Computed values

Calculations on ScHfRh [P4/nmm] with r2SCAN yield an energy above hull of 61 meV/atom, a cohesive energy of 5.93 eV/atom, a states at Fermi level of 0.60 per eV per atom, an unenhanced Sommerfeld coefficient of 4.20 mJ/(mol K²), a density of 9.56 g/cm³ and a formation energy with spin-orbit coupling of -0.657 eV/atom.
Calculations on Sc3Cu2Au [P-3m1] with r2SCAN yield an energy above hull of 12 meV/atom, a cohesive energy of 4.35 eV/atom, a states at Fermi level of 0.61 per eV per atom, an unenhanced Sommerfeld coefficient of 8.70 mJ/(mol K²), a density of 7.12 g/cm³ and a formation energy with spin-orbit coupling of -0.486 eV/atom.
With r2SCAN, we obtain for Co8Rh [I4/mmm] an energy above hull of 16 meV/atom, a cohesive energy of 4.80 eV/atom, a states at Fermi level of 0.72 per eV per atom, an unenhanced Sommerfeld coefficient of 15.21 mJ/(mol K²) and a density of 9.39 g/cm³.
With r2SCAN+rVV10, we obtain for CsAg2OsBr8 [P-1] an energy above hull of 42 meV/atom, a cohesive energy of 2.89 eV/atom, a states at Fermi level of 0.35 per eV per atom, an unenhanced Sommerfeld coefficient of 10.1 mJ/(mol K²), a density of 5.40 g/cm³ and a formation energy with spin-orbit coupling of -0.593 eV/atom.
With r2SCAN, we obtain for NbIr [P21/m] an energy above hull of 0.0 meV/atom, a cohesive energy of 7.37 eV/atom, a states at Fermi level of 0.60 per eV per atom, an unenhanced Sommerfeld coefficient of 2.86 mJ/(mol K²), a density of 14.73 g/cm³ and a formation energy with spin-orbit coupling of -0.588 eV/atom. As measured, NbIr (L1_0, P4/mmm) has a density of 15.2 g/cm³.
Calculations on Ag2Zn2Ga3 [C2/m] with r2SCAN yield an energy above hull of 100 meV/atom, a cohesive energy of 2.39 eV/atom, a states at Fermi level of 0.26 per eV per atom, an unenhanced Sommerfeld coefficient of 4.27 mJ/(mol K²) and a density of 7.89 g/cm³.
With r2SCAN, we obtain for Sc3MgO [Cm] an energy above hull of 98 meV/atom, a cohesive energy of 4.55 eV/atom, a states at Fermi level of 0.63 per eV per atom, an unenhanced Sommerfeld coefficient of 7.40 mJ/(mol K²) and a density of 2.91 g/cm³.
With r2SCAN+rVV10, we obtain for In2Sn2Bi [I4/mmm] an energy above hull of 117 meV/atom, a cohesive energy of 2.85 eV/atom, a states at Fermi level of 0.46 per eV per atom, an unenhanced Sommerfeld coefficient of 5.35 mJ/(mol K²), a density of 8.16 g/cm³ and a formation energy with spin-orbit coupling of 0.108 eV/atom.
Calculations on TiTaInC [P-6m2] with r2SCAN yield an energy above hull of 0.0 meV/atom, a cohesive energy of 6.33 eV/atom, a states at Fermi level of 0.35 per eV per atom, an unenhanced Sommerfeld coefficient of 3.28 mJ/(mol K²), a density of 9.75 g/cm³ and a formation energy with spin-orbit coupling of -0.671 eV/atom.
Calculations on InBi (indium bismuthide) [Immm] with r2SCAN+rVV10 yield an energy above hull of 35 meV/atom, a cohesive energy of 2.60 eV/atom, a states at Fermi level of 0.41 per eV per atom, an unenhanced Sommerfeld coefficient of 1.94 mJ/(mol K²), a density of 9.17 g/cm³ and a formation energy with spin-orbit coupling of -0.007 eV/atom.
With r2SCAN, we obtain for CrFe3P4 [Pm] an energy above hull of 41 meV/atom, a cohesive energy of 4.32 eV/atom, a states at Fermi level of 0.38 per eV per atom, an unenhanced Sommerfeld coefficient of 7.28 mJ/(mol K²) and a density of 6.10 g/cm³.
Calculations on TiMoNi6 [Pmm2] with r2SCAN yield an energy above hull of 18 meV/atom, a cohesive energy of 5.02 eV/atom, a states at Fermi level of 0.76 per eV per atom, an unenhanced Sommerfeld coefficient of 14.24 mJ/(mol K²) and a density of 8.96 g/cm³.
Calculations on LaSc2Pd9 [P4/mmm] with r2SCAN yield an energy above hull of 11 meV/atom, a cohesive energy of 4.91 eV/atom, a states at Fermi level of 0.41 per eV per atom, an unenhanced Sommerfeld coefficient of 11.6 mJ/(mol K²) and a density of 9.87 g/cm³.
Calculations on TiIrZn [Cmcm] with r2SCAN yield an energy above hull of 14 meV/atom, a cohesive energy of 5.12 eV/atom, a states at Fermi level of 0.38 per eV per atom, an unenhanced Sommerfeld coefficient of 2.67 mJ/(mol K²), a density of 11.21 g/cm³ and a formation energy with spin-orbit coupling of -0.687 eV/atom.
With r2SCAN, we obtain for Cr2MnNi9 [P4/mmm] an energy above hull of 24 meV/atom, a cohesive energy of 4.38 eV/atom, a states at Fermi level of 1.04 per eV per atom, an unenhanced Sommerfeld coefficient of 29.3 mJ/(mol K²) and a density of 8.61 g/cm³.
With r2SCAN, we obtain for La4Y3ScS8 [R-3m] an energy above hull of 17 meV/atom, a cohesive energy of 5.80 eV/atom, a states at Fermi level of 0.48 per eV per atom, an unenhanced Sommerfeld coefficient of 18.1 mJ/(mol K²) and a density of 5.12 g/cm³.
Calculations on BaNiSi3 [I4mm] with r2SCAN yield an energy above hull of 107 meV/atom, a cohesive energy of 4.50 eV/atom, a states at Fermi level of 0.36 per eV per atom, an unenhanced Sommerfeld coefficient of 4.25 mJ/(mol K²) and a density of 5.03 g/cm³.
Calculations on NaTiVS3 [Cmcm] with r2SCAN yield an energy above hull of 153 meV/atom, a cohesive energy of 4.57 eV/atom, a states at Fermi level of 0.27 per eV per atom, an unenhanced Sommerfeld coefficient of 3.78 mJ/(mol K²) and a density of 3.25 g/cm³.
With r2SCAN, we obtain for TiV8Mo3 [P3m1] an energy above hull of 74 meV/atom, a cohesive energy of 4.92 eV/atom, a states at Fermi level of 0.56 per eV per atom, an unenhanced Sommerfeld coefficient of 15.8 mJ/(mol K²) and a density of 7.22 g/cm³.
Calculations on CaAgGa [Pnma] with r2SCAN yield an energy above hull of 37 meV/atom, a cohesive energy of 3.02 eV/atom, a states at Fermi level of 0.44 per eV per atom, an unenhanced Sommerfeld coefficient of 3.09 mJ/(mol K²) and a density of 5.51 g/cm³.
Calculations on Ni3Cu4Ge2 [P-62m] with r2SCAN yield an energy above hull of 102 meV/atom, a cohesive energy of 4.19 eV/atom, a states at Fermi level of 0.36 per eV per atom, an unenhanced Sommerfeld coefficient of 7.56 mJ/(mol K²) and a density of 9.04 g/cm³.
Calculations on Ni2RuZn [P4/mmm] with r2SCAN yield an energy above hull of 92 meV/atom, a cohesive energy of 4.30 eV/atom, a states at Fermi level of 0.68 per eV per atom, an unenhanced Sommerfeld coefficient of 6.40 mJ/(mol K²) and a density of 9.93 g/cm³.
Calculations on TiCu9In2 [R-3m] with r2SCAN yield an energy above hull of 77 meV/atom, a cohesive energy of 3.70 eV/atom, a states at Fermi level of 0.45 per eV per atom, an unenhanced Sommerfeld coefficient of 12.6 mJ/(mol K²) and a density of 8.51 g/cm³.
With r2SCAN, we obtain for Ir2SnGe [Pmmn] an energy above hull of 8 meV/atom, a cohesive energy of 5.66 eV/atom, a states at Fermi level of 0.29 per eV per atom, an unenhanced Sommerfeld coefficient of 2.68 mJ/(mol K²), a density of 13.64 g/cm³ and a formation energy with spin-orbit coupling of -0.281 eV/atom.